DFT results

crystal & symmetry & case & method & remark & result \\
\hline
ordered AlSb0.125As0.875 & F-43m, no. 216 & antisite Sb on the Al sublattice (Sb_Al), Wyck. 16e, frac. coords [0.62, 0.62, 0.62] & r²SCAN with HSE06 band edges & further charges may be stable & N_unpaired (q = +2) 0.00; N_unpaired (q = +1) 1; N_unpaired (q = 0) 0.00 \\
Ca4MgSi2N6 & Fddd & C on N's site, site 16f at 0.12 0.49 0.12 & r²SCAN with HSE06 band edges & further charges may be stable & N_unpaired (q = 0) 1; N_unpaired (q = -1) 0.00 \\
SrIn2P2 & P63/mmc, no. 194 & P vacancy (V_P) & r²SCAN+rVV10 with HSE06 band edges & - & N_unpaired (q = +1) 0.00; N_unpaired (q = 0) 1; N_unpaired (q = -1) 0.00; N_unpaired (q = -2) 1 \\
AgInGeTe4 & I-4, no. 82 & antisite Ag on the In sublattice (Ag_In) & r²SCAN+rVV10 with HSE06 band edges & further charges may be stable & N_unpaired (q = 0) 0.00; N_unpaired (q = -1) 1; N_unpaired (q = -2) 0.00 \\
BaSi(PO4)2 & C2/m, no. 12 & Ba vacancy (V_Ba) & r²SCAN with HSE06 band edges & - & N_unpaired (q = -1) 1; N_unpaired (q = -2) 0.00 \\
tetragonal Sr2MgMoO6 & - & Sr vacancy (V_Sr) & r²SCAN with HSE06 band edges & - & N_unpaired (q = +2) 0.00; N_unpaired (q = +1) 1; N_unpaired (q = 0) 0.00; N_unpaired (q = -1) 1; N_unpaired (q = -2) 0.00 \\
CaAl4O7 & C2/c, no. 15 & antisite Al on the Ca sublattice (Al_Ca) & r²SCAN with HSE06 band edges & further charges may be stable & N_unpaired (q = +1) 0.00; N_unpaired (q = 0) 1 \\
GaAs & - & substitutional Cu on the Ga site (Cu_Ga) & r²SCAN with HSE06 band edges & further charges may be stable & N_unpaired (q = 0) 0.00; N_unpaired (q = -1) 1; N_unpaired (q = -2) 0.00 \\